Computed values

crystal, symmetry, functional, total magnetization [μB per formula unit]
NiSi3P4, I-42m, r²SCAN+rVV10, 0.00